* MgIr2Be2 [P4/mbm]: Ziman's formula (on r2SCAN's electron-phonon coupling, with PBEsol's spin-orbit correction) r2SCAN phonon-limited temperature coefficient of resistivity α at 300 K with any correction for spin-orbit coupling 0.361 % per K